BaCdIn2Pt [I4mm, tetragonal] by linear response in PBEsol => electron-phonon coupling constant 0.65
LiRuAl2 [Fm-3m] by linear response in PBEsol => electron-phonon coupling constant 0.38
Pb3Th [Pm-3m, cubic] by linear response in PBEsol => electron-phonon coupling constant 0.72
Lu2RuIn [P4/mmm] by linear response in PBEsol => electron-phonon coupling constant 0.23
PdSb2Zr6 [P-62m, hexagonal] by linear response in PBEsol => electron-phonon coupling constant 0.38
InIrSc2 [P4/mmm, tetragonal] by linear response in PBEsol => electron-phonon coupling constant 0.32
CN4Sc2Ti3 [R-3m, rhombohedral] by linear response in PBEsol => electron-phonon coupling constant 0.36
Li2RhSn [F-43m] by linear response in PBEsol => electron-phonon coupling constant 0.37
SrTl2 [P6_3/mmc, hexagonal] by linear response in PBEsol => electron-phonon coupling constant 0.30
YPd2B2C (yttrium palladium borocarbide) [I4/mmm, tetragonal] by linear response in PBEsol => electron-phonon coupling constant 1.34